Simulation summary

MnRuCoGa (R3m)
functional: SevenNet-l3i5 (machine-learned potential)
shear modulus (Hill average): 63.91 GPa
Young's modulus (Hill average): 176.3 GPa
highest zone-centre vibration of the computed cell: 250.4 cm⁻¹
Poisson's ratio (Hill average): 0.379
longitudinal speed of sound in a polycrystal: 5.932 km/s
transverse speed of sound in a polycrystal: 2.619 km/s

La₈Ge₅As (I4̄), V_La⁰ (site 2 of 2), 28-atom host supercell
functional: HSE06
density of states within about 0.4 eV of the Fermi level: 0.382 states/eV per atom

Ba2CuMoO6 (C2/m)
functional: r²SCAN
distance to the next valence band of its spin: 0.42 eV

Ba2FeReO6 (Fm-3m)
functional: r²SCAN
volume: 13.1 Å³/atom

trigonal La₂O₂Se(0001) covered by D03 LaMg₃(111)
functional: r2SCAN+rVV10
remark: this method failed a lab check: work of separation
work of separation: 1.06 J/m²

HfCrAl4 (Pmma)
functional: r²SCAN
bulk modulus: 104 GPa

Ag₃Bi₃SnSe₈ (R3̄m), mobile holes (h⁺)
functional: HSE06 with spin–orbit coupling
Seebeck coefficient at 300 K (doping 1e+18 per cm³): 500 μV/K
Seebeck coefficient at 300 K (doping 1e+19 per cm³): 306 μV/K
Seebeck coefficient at 300 K (doping 1e+20 per cm³): 139 μV/K
Seebeck coefficient at 300 K (doping 1e+21 per cm³): 63 μV/K

BaLa4Cu4FeO13 (P4/m)
functional: r2SCAN+U
remark: without LO-TO splitting
highest zone-center phonon frequency: 666 cm-1